With hybrid DFT (HSE06), we obtain for orthorhombic SrGaO(BO3) [Pnma, #62] a unit cell volume of 325.1 Å³ and a number of atoms in the cell of 28.

With hybrid DFT (HSE06), we obtain for IrRuGe4 [P4/mmm] a unit cell volume of 101.5 Å³ and a number of atoms in the cell of 6.